{"compound": "tetragonal AgI", "method": "vdW-DF", "cell volume V [Å³]": 144.4, "number of atoms in the cell": 4, "volume per atom [Å³]": 36.09}
{"compound": "Bi2InO6", "space_group": "P42/mnm", "method": "r²SCAN+rVV10", "cell volume V (18 atoms) [Å³]": 249.8}
{"compound": "ordered TaGe0.25Si1.75", "space_group": "Pmm2", "method": "SevenNet-l3i5 (machine-learned potential)", "cell volume V (12 atoms) [Å³]": 176.5, "volume per atom [Å³]": 14.70}
{"compound": "ordered Sc0.5In0.5N", "space_group": "R-3m", "method": "PET-OMAD-S (machine-learned potential)", "cell volume V (hexagonal axes) [Å³]": 142.1, "number of atoms in the cell": 12}
{"compound": "Cd3La2Pt3", "space_group": "Amm2", "method": "PBEsol", "cell volume V (Z = 2) [Å³]": 351.8}
{"compound": "BaGe2Ir2", "space_group": "I4/mmm", "method": "r²SCAN+rVV10", "cell volume V (Z = 2) [Å³]": 209.1}
{"compound": "Ca2RhZn3", "space_group": "R-3m", "method": "TPSS", "cell volume V (hexagonal axes, 18 atoms) [Å³]": 333.0}
{"compound": "AgY3Zn2", "space_group": "P4/mmm", "method": "PBEsol", "cell volume V [Å³]": 132.9, "number of atoms in the cell": 6}
{"compound": "GeO5RbSb", "space_group": "Pna21", "method": "r²SCAN", "cell volume V [Å³]": 977.3, "number of atoms in the cell": 64}
{"compound": "CuNaTe", "space_group": "P4/nmm", "method": "r²SCAN", "cell volume V [Å³]": 135.2, "number of atoms in the cell": 6}
{"compound": "L12 Pt3In", "space_group": "Pm-3m", "method": "PET-OMat-S (machine-learned potential)", "cell volume V [Å³]": 66.31, "number of atoms in the cell": 4}
{"compound": "MoSiV", "space_group": "F-43m", "method": "PBEsol", "cell volume V (Z = 4) [Å³]": 192.2}
{"compound": "Cu2GaY4Zn", "space_group": "R-3m", "method": "PET-OMat-S (machine-learned potential)", "cell volume V (hexagonal axes, 24 atoms) [Å³]": 528.8}
{"compound": "K3O4V", "space_group": "Pmn21", "method": "r²SCAN", "cell volume V (16 atoms) [Å³]": 289.6}
{"compound": "Al4InP3Sb2", "space_group": "R3m", "method": "r²SCAN", "cell volume V (hexagonal axes) [Å³]": 747.8, "number of formula units Z": 3}
{"compound": "MgCr3VTe8", "space_group": "R3m", "method": "PBEsol", "cell volume V (hexagonal axes) [Å³]": 1012, "number of atoms in the cell": 39}